Calculated properties

Y4ScMg3 (P4/mmm, No. 123) / DFT-r2SCAN (remark: metallic, and in good metals electrons carry most of the heat) / bulk over shear modulus 1.80 / longitudinal sound speed 4.62 km/s / transverse sound speed 2.61 km/s / mean sound speed 2.90 km/s / Debye temperature 284 K / minimum lattice thermal conductivity 0.59 W/(m K)
SrRh6GeAs3 (P-6m2, No. 187) / DFT-r2SCAN (remark: metallic, and in good metals electrons carry most of the heat) / bulk over shear modulus 2.51 / longitudinal sound speed 5.36 km/s / transverse sound speed 2.74 km/s / mean sound speed 3.07 km/s / Debye temperature 364 K / minimum lattice thermal conductivity 0.96 W/(m K)
La4Al2O9 (P21/c, No. 14) / DFT-r2SCAN / bulk over shear modulus 2.12 / longitudinal sound speed 6.05 km/s / transverse sound speed 3.25 km/s / mean sound speed 3.63 km/s / Debye temperature 431 K / minimum lattice thermal conductivity 1.1 W/(m K)
Ca3Ag3Zn8 (Immm, No. 71) / DFT-r2SCAN (remark: metallic, and in good metals electrons carry most of the heat) / bulk over shear modulus 2.35 / longitudinal sound speed 4.09 km/s / transverse sound speed 2.13 km/s / mean sound speed 2.39 km/s / Debye temperature 267 K / minimum lattice thermal conductivity 0.66 W/(m K)
GaAl3O6 (R-3, No. 148) / DFT-r2SCAN / bulk over shear modulus 1.73 / longitudinal sound speed 9.77 km/s / transverse sound speed 5.58 km/s / mean sound speed 6.21 km/s / Debye temperature 895 K / minimum lattice thermal conductivity 2.7 W/(m K)
La4Rh3Si (Pmm2, No. 25) / DFT-r2SCAN (remark: metallic, and in good metals electrons carry most of the heat) / bulk over shear modulus 5.52 / longitudinal sound speed 3.42 km/s / transverse sound speed 1.31 km/s / mean sound speed 1.48 km/s / Debye temperature 152 K / minimum lattice thermal conductivity 0.40 W/(m K)
Ca2CuGe2Si (Fmmm, No. 69) / DFT-r2SCAN (remark: metallic, and in good metals electrons carry most of the heat) / bulk over shear modulus 1.32 / longitudinal sound speed 5.67 km/s / transverse sound speed 3.48 km/s / mean sound speed 3.84 km/s / Debye temperature 414 K / minimum lattice thermal conductivity 0.92 W/(m K)
CsN3S2O4 (P21/c, No. 14) / DFT-r2SCAN / bulk over shear modulus 1.95 / longitudinal sound speed 2.75 km/s / transverse sound speed 1.52 km/s / mean sound speed 1.69 km/s / Debye temperature 190 K / minimum lattice thermal conductivity 0.46 W/(m K)
Mg2Ag2Sn (P4/mbm) / DFT-r2SCAN (remark: metallic, and in good metals electrons carry most of the heat) / bulk over shear modulus 4.09 / longitudinal sound speed 3.64 km/s / transverse sound speed 1.56 km/s / mean sound speed 1.77 km/s / Debye temperature 194 K / minimum lattice thermal conductivity 0.51 W/(m K)
IrPdSn2 (Pmc21, No. 26) / DFT-r2SCAN (remark: metallic, and in good metals electrons carry most of the heat) / bulk over shear modulus 2.40 / longitudinal sound speed 3.93 km/s / transverse sound speed 2.03 km/s / mean sound speed 2.28 km/s / Debye temperature 252 K / minimum lattice thermal conductivity 0.62 W/(m K)
MgMnHfS4 (Imma) / DFT-r2SCAN / bulk over shear modulus 2.80 / longitudinal sound speed 4.96 km/s / transverse sound speed 2.44 km/s / mean sound speed 2.74 km/s / Debye temperature 294 K / minimum lattice thermal conductivity 0.71 W/(m K)
Pd2Ag2Zn (I4/mmm, No. 139) / DFT-r2SCAN (remark: metallic, and in good metals electrons carry most of the heat) / bulk over shear modulus 3.02 / longitudinal sound speed 4.26 km/s / transverse sound speed 2.04 km/s / mean sound speed 2.30 km/s / Debye temperature 275 K / minimum lattice thermal conductivity 0.75 W/(m K)